r²SCAN gives cubic Sn12Co4La in #204 a V_zz(La) of -0.12 ×10²¹ V/m², a (V_xx − V_yy)/V_zz at the La site of 0.49, a La NQCC (absolute value) of 0.622 MHz, a La NQR frequency ν_NQR (highest line) of 0.130 MHz, a V_zz(Co) of 5.27 ×10²¹ V/m² and a (V_xx − V_yy)/V_zz at the Co site of 0.35.
r2SCAN+rVV10 predicts that CH4FMgNa3O7P2 in P21/m has a V_zz(F) of 2.88 ×10²¹ V/m² and a (V_xx − V_yy)/V_zz at the F site of 0.68.
r²SCAN predicts that hexagonal CuNi3FeLa in #187 has a V_zz(La) of 6.71 ×10²¹ V/m², a (V_xx − V_yy)/V_zz at the La site of 0.00, a La NQCC (absolute value) of 33.4 MHz, a La NQR frequency ν_NQR (highest line) of 7.16 MHz, a V_zz(Fe) of -8.53 ×10²¹ V/m² and a (V_xx − V_yy)/V_zz at the Fe site of 0.00.
r²SCAN gives NiPdPt2 in P4/mmm a V_zz(Ni) of 1.91 ×10²¹ V/m², a (V_xx − V_yy)/V_zz at the Ni site of 0.00, a Ni NQCC (absolute value) of 7.46 MHz, a Ni NQR frequency ν_NQR (highest line) of 3.73 MHz and a (V_xx − V_yy)/V_zz at the Pd site of 0.00.
r²SCAN predicts that Pd14CuTe in Amm2 has a V_zz(Cu) of 4.08 ×10²¹ V/m², a (V_xx − V_yy)/V_zz at the Cu site of 0.10, a Cu NQCC (absolute value) of 21.7 MHz, a Cu NQR frequency ν_NQR (highest line) of 10.9 MHz, a V_zz(Te) of -3.23 ×10²¹ V/m² and a (V_xx − V_yy)/V_zz at the Te site of 0.72.
r²SCAN gives cubic RhSrNaH6 in #216 a V_zz(Na) of 0.00 ×10²¹ V/m², a V_zz(Sr) of 0.00 ×10²¹ V/m², a V_zz(Rh) of 0.00 ×10²¹ V/m², a V_zz(H) of 0.99 ×10²¹ V/m², a (V_xx − V_yy)/V_zz at the H site of 0.21 and a H NQCC (absolute value) of 0.069 MHz.
r²SCAN predicts that Y4CoAl in C2/c has a V_zz(Co) of 1.46 ×10²¹ V/m², a (V_xx − V_yy)/V_zz at the Co site of 0.80, a Co NQCC (absolute value) of 14.9 MHz, a Co NQR frequency ν_NQR (highest line) of 2.96 MHz, a V_zz(Al) of 1.97 ×10²¹ V/m² and a (V_xx − V_yy)/V_zz at the Al site of 0.63.
r2SCAN+rVV10 predicts that rhombohedral Sn3Bi2Se6 in #166 has a V_zz(Bi) of -1.39 ×10²¹ V/m², a (V_xx − V_yy)/V_zz at the Bi site of 0.00, a Bi NQCC (absolute value) of 14.2 MHz and a Bi NQR frequency ν_NQR (highest line) of 2.37 MHz.
r²SCAN gives orthorhombic VInCu2S4 in #40 a V_zz(In) of -4.03 ×10²¹ V/m², a (V_xx − V_yy)/V_zz at the In site of 0.11, an In NQCC (absolute value) of 75.3 MHz, an In NQR frequency ν_NQR (highest line) of 12.5 MHz, a V_zz(V) of -0.64 ×10²¹ V/m² and a (V_xx − V_yy)/V_zz at the V site of 0.43.
r2SCAN+U+rVV10 predicts that cubic MnFr2Br6 in #225 has a V_zz(Fr) of 0.006 ×10²¹ V/m², a (V_xx − V_yy)/V_zz at the Fr site of 0.00, a V_zz(Mn) of 0.00 ×10²¹ V/m², a V_zz(Br) of 42.7 ×10²¹ V/m², a (V_xx − V_yy)/V_zz at the Br site of 0.00 and a Br NQCC (absolute value) of 319 MHz.
r²SCAN gives monoclinic Zn6Cu3Sc in #14 a V_zz(Sc) of 3.31 ×10²¹ V/m², a (V_xx − V_yy)/V_zz at the Sc site of 0.64, a Sc NQCC (absolute value) of 17.6 MHz and a Sc NQR frequency ν_NQR (highest line) of 3.61 MHz.
r²SCAN gives HfZrAu2Ga2 in P-6m2 a V_zz(Hf) of -17.9 ×10²¹ V/m², a (V_xx − V_yy)/V_zz at the Hf site of 0.00, a Hf NQCC (absolute value) of 1462 MHz, a Hf NQR frequency ν_NQR (highest line) of 313 MHz, a V_zz(Zr) of -4.96 ×10²¹ V/m² and a (V_xx − V_yy)/V_zz at the Zr site of 0.00.
r²SCAN gives orthorhombic Sn3Ag2La2 in #63 a V_zz(Ag) of -2.99 ×10²¹ V/m² and a (V_xx − V_yy)/V_zz at the Ag site of 0.56.
r²SCAN gives monoclinic TcNa4N3 in #9 a V_zz(Tc) of 23.8 ×10²¹ V/m², a (V_xx − V_yy)/V_zz at the Tc site of 0.37, a Tc NQCC (absolute value) of 74.2 MHz and a Tc NQR frequency ν_NQR (highest line) of 12.2 MHz.
r2SCAN+U gives trigonal PuYCsI6 in #149 a V_zz(Cs) of -2.95 ×10²¹ V/m², a (V_xx − V_yy)/V_zz at the Cs site of 0.00, a Cs NQCC (absolute value) of 0.245 MHz, a Cs NQR frequency ν_NQR (highest line) of 0.052 MHz, a V_zz(Y) of -1.15 ×10²¹ V/m² and a (V_xx − V_yy)/V_zz at the Y site of 0.00.
r2SCAN+rVV10 gives tetragonal Bi4AuPt3Ba2 in #115 a V_zz(Ba) of -1.27 ×10²¹ V/m², a (V_xx − V_yy)/V_zz at the Ba site of 0.14, a Ba NQCC (absolute value) of 7.27 MHz and a Ba NQR frequency ν_NQR (highest line) of 3.65 MHz.